Computed values

r2SCAN gives Y2Au4GaAl3 in P-4m2 a volume-specific absorption cross-section σ_abs/V of a small sphere in H₂O (400–700 nm) of 21 μm²/μm³ and a volume-specific absorption cross-section σ_abs/V of a small sphere in H₂O (700–1350 nm) of 5.8 μm²/μm³.
r2SCAN gives Ag3ZnAl2 in Imma a volume-specific absorption cross-section σ_abs/V of a small sphere in H₂O (400–700 nm) of 13 μm²/μm³ and a volume-specific absorption cross-section σ_abs/V of a small sphere in H₂O (700–1350 nm) of 2.5 μm²/μm³.